Calculated properties

crystal, system, method, remark, total spin moment for q = 0 [μ_B]
α-quartz silicon dioxide, fluorine–fluorine complex (Fᵢ–Fᵢ), HSE06, the host may rearrange around F_i–F_i(0), 0